Within DFT (PBE), orthorhombic NaCoPO₄ (Aem2) is found to have a unit cell volume (28 atoms) of 397.9 Å³.

Within DFT (r2SCAN), tetragonal Zr₄AuIn₃ (P4/mmm) is found to have a unit cell volume of 170.4 Å³, a number of formula units Z of 1 and a volume per atom of 21.30 Å³.

Within DFT (r2SCAN), tetragonal Sc₂ZnIn (P4/mmm) is found to have a cell volume V (Z = 1) of 81.32 Å³ and a volume per atom of 20.33 Å³.

orthorhombic ZrTiVN₄ (Cmc2₁) was studied in HISS, where its unit-cell volume equals 275.8 Å³ and its number of formula units Z equals 4.